orthorhombic CsKPtP2 in Pmma, No. 51
functional: DFT (r2SCAN)
total spin moment: 0.00 μB/formula unit

hexagonal LuNi5 in P6/mmm, No. 191
functional: DFT (r2SCAN)
total spin moment: 1.96 μB/formula unit

cubic NaLi2Sb in Fm-3m, No. 225
functional: DFT (r2SCAN)
total spin moment: 0.00 μB/formula unit

trigonal cesium sodium bismuth chloride (Cs2NaBiCl6) in P-3m1, No. 164
functional: r2SCAN+rVV10
total spin moment: 0.00 μB/formula unit

orthorhombic ThOsGe2 in Immm, No. 71
functional: DFT (r2SCAN)
total spin moment: 0.00 μB/formula unit

rhombohedral barium manganate(V) (Ba3Mn2O8) in R-3m, No. 166
functional: r2SCAN+U
total spin moment: 0.00 μB/formula unit

trigonal VHf2S3Se3 in P3m1, No. 156
functional: r2SCAN+rVV10
remark: another spin order may be lower
total spin moment: 1.05 μB/formula unit

monoclinic Gd2W2O9 in P21/c, No. 14
functional: DFT (r2SCAN)
total spin moment: 0.00 μB/formula unit

LaMgAl4 in P6/mmm
functional: DFT (r2SCAN)
total spin moment: 0.00 μB/formula unit

Ac4AgGeP3 in R3m
functional: r2SCAN+rVV10
total spin moment: 0.00 μB/formula unit

orthorhombic nickel orthotellurate (Ni3TeO6) in Pnnm, No. 58
functional: r2SCAN+U
total spin moment: 0.00 μB/formula unit

anatase-type zirconium dioxide
functional: r2SCAN+rVV10
total spin moment: 0.00 μB/formula unit

trigonal Ba2SrFeSn2O9 in P3m1, No. 156
functional: DFT (r2SCAN)
remark: another spin order may be lower
total spin moment: 4.00 μB/formula unit

D019 Fe3Ge in P63/mmc, No. 194
functional: LDA+SOC
total spin moment: 5.71 μB/formula unit

orthorhombic Be2ZrTiTe2 in Amm2, No. 38
functional: r2SCAN+rVV10
total spin moment: 0.00 μB/formula unit

orthorhombic YNi4In in Cmmm, No. 65
functional: DFT (r2SCAN)
total spin moment: 0.00 μB/formula unit

CsCl-type ZrPd
functional: DFT (PBE)
total spin moment: 0.00 μB/formula unit

BiTh2N2 in I4/mmm
functional: DFT (r2SCAN)
total spin moment: 0.00 μB/formula unit

trigonal Ti2Ta5Ge2C6 in P-3m1, No. 164
functional: DFT (r2SCAN)
total spin moment: 0.00 μB/formula unit

tetragonal CuCdBeGaTe4 in I-4, No. 82
functional: DFT (r2SCAN)
total spin moment: 0.00 μB/formula unit

orthorhombic RbKAuBi in Ama2, No. 40
functional: r2SCAN+rVV10
total spin moment: 0.00 μB/formula unit

filled skutterudite LaFe4P12
functional: DFT (r2SCAN)
total spin moment: 0.00 μB/formula unit

orthorhombic BaPd5Si2 in Immm, No. 71
functional: DFT (r2SCAN)
total spin moment: 0.00 μB/formula unit

orthorhombic PZO (PbZrO3) in Pbam, No. 55
functional: hybrid DFT (HSE06)
total spin moment: 0.00 μB/formula unit

tetragonal calcium fluoroberyllate (CaBeF4) in I41/a, No. 88
functional: r2SCAN+rVV10
total spin moment: 0.00 μB/formula unit

B2 CoFe in Pm-3m
functional: DFT-LDA
total spin moment: 4.63 μB/formula unit

CdAlSbTe in R3m
functional: DFT (r2SCAN)
total spin moment: 0.00 μB/formula unit

rhombohedral Ta2Nb2C3As2 in R-3m, No. 166
functional: DFT (r2SCAN)
total spin moment: 0.00 μB/formula unit

orthorhombic CoNiB in Fmmm, No. 69
functional: hybrid DFT (HSE06)
remark: other calculations of this phase find no net moment
total spin moment: 1.72 μB/formula unit

monoclinic NaLaAlF7 in P21, No. 4
functional: r2SCANh
total spin moment: 0.00 μB/formula unit

tetragonal Li3WO3F3 in I-4m2, No. 119
functional: r2SCAN+rVV10
total spin moment: 0.00 μB/formula unit

Pd2NiAu in R-3m
functional: SCAN+rVV10
total spin moment: 1.65 μB/formula unit